DFT results

r2SCAN predicts that cubic yttrium platinum boride (Y2Pt6B) in Fm-3m, No. 225 has a cell volume (36 atoms) of 588.5 Å³.
r2SCAN predicts that Sc2CrMoN5 in P21/c has a volume of the unit cell of 382.0 Å³ and a number of formula units Z of 4.
r²SCAN+SOC predicts that tetragonal Pd-Pt-Ag-Ga compound PdPtAgGa in I4/mmm, No. 139 has a conventional cell volume of 244.5 Å³ and a number of atoms in the cell of 16.
r2SCAN predicts that tetragonal sodium silver copper fluoride (NaAgCuF6) in P42nm, No. 102 has a volume of the unit cell of 230.8 Å³, a number of atoms in the cell of 18 and a volume per atom of 12.82 Å³.
r2SCAN gives cubic Zr-Ti-W compound ZrTiW4 in F-43m, No. 216 a unit cell volume of 428.4 Å³ and a number of atoms in the cell of 24.
r²SCAN+rVV10 gives Sc4In2N in Cmmm a volume of the conventional unit cell (Z = 2) of 266.7 Å³.
r2SCAN gives monoclinic Sr-Ca-Pt compound Sr4Ca3Pt2 in C2/m, No. 12 a unit cell volume of 672.5 Å³ and a number of formula units Z of 2.
r2SCAN predicts that cubic palladium rhodium telluride (PdRh5Te8) in F-43m, No. 216 has a cell volume (Z = 4) of 1341 Å³.
r²SCAN+rVV10 gives BiBO3 in R3m a cell volume (hexagonal axes, 15 atoms) of 179.2 Å³.
r2SCAN gives orthorhombic V-Fe-Ru compound V6Fe5Ru in Immm, No. 71 a cell volume (Z = 2) of 303.6 Å³.
SCAN gives PbSe in Pm-3m a cell volume V (Z = 1) of 52.53 Å³ and a volume per atom of 26.26 Å³.
PBEsol predicts that monoclinic Cu2 Ge1 Mg1 O4 in P2/m, No. 10 has a unit cell volume (8 atoms) of 87.12 Å³ and a volume per atom of 10.89 Å³.
PBE predicts that maldonite (Au2Bi) has a cell volume V (Z = 8) of 527.6 Å³.
rev-vdW-DF2 predicts that EuOBr in P4/nmm has a volume of the unit cell of 121.6 Å³ and a number of formula units Z of 2.
PBE+D3(BJ) gives rhombohedral In2 S1 Se1 in R3m, No. 160 a unit cell volume (hexagonal axes, 12 atoms) of 333.1 Å³ and a volume per atom of 27.76 Å³.
PBEsol gives K2EuGeSe5 in P21/c a unit cell volume of 1007 Å³ and a number of atoms in the cell of 36.
PBEsol gives orthorhombic Bi1 Ga1 In3 P3 in Pmm2, No. 25 a unit cell volume of 211.8 Å³ and a number of atoms in the cell of 8.
PBE gives monoclinic Ge1 Si3 Ta1 Ti1 in C2, No. 5 a cell volume V of 178.5 Å³ and a number of formula units Z of 2.
r2SCAN gives monoclinic Cu6 Ga4 La1 O24 Rh4 Y1 in P2/m, No. 10 a unit cell volume (40 atoms) of 400.0 Å³ and a volume per atom of 10.00 Å³.
revPBE+D3 gives orthorhombic Mg-Cu compound Mg2Cu in Fddd, No. 70 a unit-cell volume of 803.0 Å³ and a number of atoms in the cell of 48.
B3LYP predicts that cubic zinc beryllium selenide (Zn3BeSe4) in P-43m, No. 215 has a conventional cell volume (Z = 1) of 179.0 Å³ and a volume per atom of 22.38 Å³.
r²SCAN+rVV10 gives orthorhombic Bi2 O5 Si1 in Cmc21, No. 36 a volume of the unit cell of 438.4 Å³ and a number of atoms in the cell of 32.
r²SCAN+rVV10 gives rhombohedral C1 Hf4 N3 in R-3m, No. 166 a volume of the unit cell (hexagonal axes) of 282.0 Å³ and a number of formula units Z of 3.
PBEsol gives TlGa3Al2As6 in P3m1 a volume of the unit cell of 286.4 Å³ and a number of formula units Z of 1.
SevenNet-l3i5 (machine-learned potential) predicts that tetragonal calcium zinc selenide (Ca4ZnSe5) in I-4m2, No. 119 has a conventional cell volume (Z = 2) of 659.7 Å³.
PBE predicts that orthorhombic cesium lanthanum copper selenide (CsLa2CuSe4) in Cmcm, No. 63 has a unit cell volume (32 atoms) of 985.9 Å³ and a volume per atom of 30.81 Å³.
AM05 gives tetragonal Ag2 K1 S4 Sb1 in I-42m, No. 121 a unit cell volume (16 atoms) of 406.6 Å³ and a volume per atom of 25.41 Å³.
PET-OMat-S (machine-learned potential) gives hexagonal cerium copper boride (CeCu3B2) in P6/mmm, No. 191 a cell volume of 74.24 Å³, a number of atoms in the cell of 6 and a volume per atom of 12.37 Å³.
HSE06 predicts that monoclinic F4 Gd1 O4 Y3 in Cm, No. 8 has a cell volume of 319.0 Å³, a number of formula units Z of 2 and a volume per atom of 13.29 Å³.
r2SCAN predicts that Li5Tm3Mg2N6 in P-3m1 has a volume of the conventional unit cell (Z = 1) of 173.4 Å³.
r²SCAN+U gives monoclinic calcium chromium fluoride (CaCrF5) in P21/c, No. 14 a cell volume V (Z = 4) of 387.8 Å³.
r2SCAN gives rhombohedral Cd-Pd-Pt-Cu compound Cd4PdPtCu6 in R-3m, No. 166 a unit cell volume (hexagonal axes) of 547.1 Å³ and a number of atoms in the cell of 36.